First-principles data

tetragonal TaNb2P3 in I41md, #109; HSE06; volume of the conventional unit cell 375.2 Å³; number of atoms in the cell 24; volume per atom 15.63 Å³
orthorhombic Na3HF2 in Immm, #71; PBEsol; volume of the conventional unit cell 153.2 Å³; number of atoms in the cell 12
monoclinic Y6PSb5 in C2/m, #12; PBEsol; volume of the conventional unit cell 659.0 Å³; number of atoms in the cell 24
MgCa2Pt2 in Immm; PET-OMat-S (machine-learned potential); volume of the conventional unit cell (Z = 2) 224.3 Å³
trigonal Ba2ZnH6 in P-3m1, #164; r²SCAN+rVV10; volume of the conventional unit cell (Z = 1) 118.3 Å³
hexagonal LuAl3C3 in P63/mmc, #194; PET-OMAD-S (machine-learned potential); volume of the conventional unit cell 167.5 Å³; number of formula units Z 2; volume per atom 11.97 Å³
trigonal Sr2In3Al in P3m1, #156; r2SCAN; volume of the conventional unit cell 172.0 Å³; number of formula units Z 1
orthorhombic PtNiSi2 in Pmc21, #26; r2SCAN; volume of the conventional unit cell 107.7 Å³; number of formula units Z 2
HgHF3 in P21/c; r2SCAN; volume of the conventional unit cell 247.4 Å³; number of formula units Z 4
ε-TiO; r2SCAN; volume of the conventional unit cell (Z = 3) 61.50 Å³; volume per atom 10.25 Å³
lonsdaleite Ge; LDA; volume of the conventional unit cell 90.33 Å³; number of atoms in the cell 4
Ga4AlAs5 in Imm2; PBEsol; volume of the conventional unit cell 460.4 Å³; number of formula units Z 2; volume per atom 23.02 Å³